First-principles data

We ran MACE-MPA-0 (machine-learned potential) on Ba<sub>2</sub>AgCu (R3m, No. 160) and found that its volume of the unit cell (hexagonal axes) is 487.4 Å³, its number of formula units Z is 3 and its volume per atom is 40.62 Å³. When C<sub>4</sub>H<sub>4</sub>N<sub>6</sub>O<sub>4</sub> (P2<sub>1</sub>/c, No. 14) is calculated with r2SCAN+rVV10, the conventional cell volume is 687.6 Å³ and the number of atoms in the cell is 72. We ran PET-OMat-S (machine-learned potential) on Cu2InGaTe4 (I-4) and found that its volume of the conventional unit cell (16 atoms) is 474.8 Å³. We ran r²SCAN on Ca5MgZn8O2N8 (R-3m) and found that its volume of the unit cell (hexagonal axes, Z = 3) is 879.1 Å³ and its volume per atom is 12.21 Å³.